Computed values

Calculations on Nb2RhCu in P4/mmm with r²SCAN yield a Cu-site V_zz of -0.90 ×10²¹ V/m², an electric field gradient asymmetry η at the copper nucleus of 0.00, an abs(C_Q) for Cu of 4.79 MHz and a highest Cu NQR frequency of 2.39 MHz.

Calculations on the V_O-Hf_In associate in InGaZnO4 in P2/m (alloy in an ordered configuration) with HSE yield a net spin magnetic moment m_s at defect charge +3 of 0 Bohr magnetons and a net spin magnetic moment m_s at defect charge +1 of 0 Bohr magnetons.

Calculations on MoSnS2Te2 in P-3m1 (cell parameters taken from ZrSnS2Te2) with GGA-PBEsol yield a spin polarization P close to the Fermi level of 46.30 % and a maximum atom-resolved spin moment of 1.685 Bohr magnetons.

With r²SCAN with HSE06 band edges, we obtain for the point defect Y_i in 4M-YSeF a zero-phonon line energy E_ZPL for capture of an electron by the defect with charge +3 of 1.75 eV, a relaxation energy E_rel (electron capture, initial charge +3) of 0.95 eV, a photoluminescence peak energy for radiative recombination of a conduction-band electron with the defect in charge state +3 of 0.80 eV and a FWHM at 300 K of the luminescence from electron capture by a centre of charge +3 of 0.53 eV.